compound; space group; method; result
monoclinic Sr₆Bi₂AsN; P2₁/c, #14; r2SCAN+rVV10; "absolute value of the nuclear quadrupole coupling constant of arsenic 13.7 MHz; highest As NQR frequency 7.72 MHz; nitrogen electric field gradient (Vzz) -0.43 ×10²¹ V/m²; EFG asymmetry (N) 0.81; absolute value of the nuclear quadrupole coupling constant of nitrogen 0.212 MHz; highest N NQR frequency 0.202 MHz"
tetragonal CrGeSbO₆; P4₂nm, #102; r2SCAN+U; "absolute value of the nuclear quadrupole coupling constant of germanium 12.5 MHz; highest Ge NQR frequency 2.07 MHz; antimony electric field gradient (Vzz) -5.12 ×10²¹ V/m²; EFG asymmetry (Sb) 0.12; absolute value of the nuclear quadrupole coupling constant of antimony 67.2 MHz; highest Sb NQR frequency 20.1 MHz"
hexagonal Hf₃Ti₃GaSb₂; P6̄2m, #189; DFT-r2SCAN; "absolute value of the nuclear quadrupole coupling constant of titanium 4.29 MHz; highest Ti NQR frequency 0.894 MHz; gallium electric field gradient (Vzz) -5.68 ×10²¹ V/m²; EFG asymmetry (Ga) 0.00; absolute value of the nuclear quadrupole coupling constant of gallium 23.5 MHz; highest Ga NQR frequency 11.7 MHz"
orthorhombic MgRuGe; Pnma, #62; DFT-r2SCAN; "absolute value of the nuclear quadrupole coupling constant of ruthenium 86.0 MHz; highest Ru NQR frequency 25.5 MHz; germanium electric field gradient (Vzz) 8.45 ×10²¹ V/m²; EFG asymmetry (Ge) 0.16; absolute value of the nuclear quadrupole coupling constant of germanium 40.0 MHz; highest Ge NQR frequency 6.66 MHz"